Calculations on Ag6Au2BiPb6Sb (space group Amm2, orthorhombic) with r2SCAN yield a unit cell volume of 813.0 Å³ and a number of formula units Z of 2.

Calculations on Hg2Mg3Se3Te2 (space group Cm, monoclinic) with HISS+SOC yield a conventional cell volume of 591.0 Å³, a number of formula units Z of 2 and a volume per atom of 29.55 Å³.